tetragonal barium strontium bismuth oxide Ba2Sr5Bi3O2 (space group I4/mmm) / r²SCAN+rVV10 / E_above_hull 32 meV/atom / crystal binding energy relative to isolated atoms 4.06 eV atom⁻¹ / density of states at the Fermi level 0.35 per eV per atom / bare Sommerfeld coefficient 10.0 mJ/(mol K²) / theoretical density 6.09 g/cm^3 / ΔEf with SOC -1.752 eV atom⁻¹
hexagonal intermetallic YZnIn (space group P-6m2) / r2SCAN meta-GGA / E_above_hull 56 meV/atom / crystal binding energy relative to isolated atoms 3.20 eV atom⁻¹ / density of states at the Fermi level 0.54 per eV per atom / bare Sommerfeld coefficient 3.84 mJ/(mol K²) / theoretical density 6.60 g/cm^3
orthorhombic intermetallic Fe3Sn (space group Pmmn) / r2SCAN meta-GGA / E_above_hull 115 meV/atom / crystal binding energy relative to isolated atoms 4.20 eV atom⁻¹ / density of states at the Fermi level 0.49 per eV per atom / bare Sommerfeld coefficient 4.64 mJ/(mol K²) / theoretical density 8.40 g/cm^3 / ΔEf with SOC 0.115 eV atom⁻¹
monoclinic platinum arsenide Pt3As2 (space group C2/c) / r2SCAN meta-GGA / E_above_hull 46 meV/atom / crystal binding energy relative to isolated atoms 4.88 eV atom⁻¹ / density of states at the Fermi level 0.32 per eV per atom / bare Sommerfeld coefficient 3.80 mJ/(mol K²) / theoretical density 14.25 g/cm^3 / ΔEf with SOC -0.287 eV atom⁻¹
TaHSe (space group P-3m1) / r²SCAN+rVV10 / E_above_hull 36 meV/atom / crystal binding energy relative to isolated atoms 5.07 eV atom⁻¹ / density of states at the Fermi level 0.15 per eV per atom / bare Sommerfeld coefficient 1.08 mJ/(mol K²) / theoretical density 9.87 g/cm^3 / ΔEf with SOC -0.610 eV atom⁻¹
monoclinic strontium indium bismuth arsenide Sr2InBiAs (space group P2_1/m) / r²SCAN+rVV10 / E_above_hull 46 meV/atom / crystal binding energy relative to isolated atoms 3.39 eV atom⁻¹ / density of states at the Fermi level 0.19 per eV per atom / bare Sommerfeld coefficient 2.20 mJ/(mol K²) / theoretical density 6.08 g/cm^3 / ΔEf with SOC -0.958 eV atom⁻¹
CaIr2Al2 (space group P4/nmm) / r2SCAN meta-GGA / E_above_hull 31 meV/atom / crystal binding energy relative to isolated atoms 5.54 eV atom⁻¹ / density of states at the Fermi level 0.32 per eV per atom / bare Sommerfeld coefficient 3.75 mJ/(mol K²) / theoretical density 8.81 g/cm^3 / ΔEf with SOC -0.811 eV atom⁻¹
Ba2ZnTaO6 (space group Fm-3m) / r2SCAN meta-GGA / E_above_hull 82 meV/atom / crystal binding energy relative to isolated atoms 5.78 eV atom⁻¹ / density of states at the Fermi level 0.49 per eV per atom / bare Sommerfeld coefficient 11.7 mJ/(mol K²) / theoretical density 7.53 g/cm^3 / ΔEf with SOC -2.726 eV atom⁻¹
rhombohedral promethium rhodium bromide Pm7RhBr12 (space group R-3) / r²SCAN+rVV10 / E_above_hull 22 meV/atom / density of states at the Fermi level 0.31 per eV per atom / bare Sommerfeld coefficient 14.4 mJ/(mol K²) / theoretical density 5.32 g/cm^3 / non-4f contribution to the total magnetic moment 0.00 μB per formula unit
tetragonal intermetallic ScTi4Ni5 (space group P4/mmm) / r2SCAN meta-GGA / E_above_hull 46 meV/atom / crystal binding energy relative to isolated atoms 4.97 eV atom⁻¹ / density of states at the Fermi level 0.85 per eV per atom / bare Sommerfeld coefficient 20.1 mJ/(mol K²) / theoretical density 6.32 g/cm^3
Rb3Sc2ThTe6 (space group C2/m) / r²SCAN+rVV10 / E_above_hull 15 meV/atom / crystal binding energy relative to isolated atoms 4.13 eV atom⁻¹ / density of states at the Fermi level 0.50 per eV per atom / bare Sommerfeld coefficient 14.0 mJ/(mol K²) / theoretical density 5.29 g/cm^3 / ΔEf with SOC -1.434 eV atom⁻¹
rhombohedral intermetallic LaNi2Pt (space group R-3m) / r2SCAN meta-GGA / E_above_hull 97 meV/atom / crystal binding energy relative to isolated atoms 5.28 eV atom⁻¹ / density of states at the Fermi level 0.86 per eV per atom / bare Sommerfeld coefficient 8.12 mJ/(mol K²) / theoretical density 10.09 g/cm^3 / ΔEf with SOC -0.555 eV atom⁻¹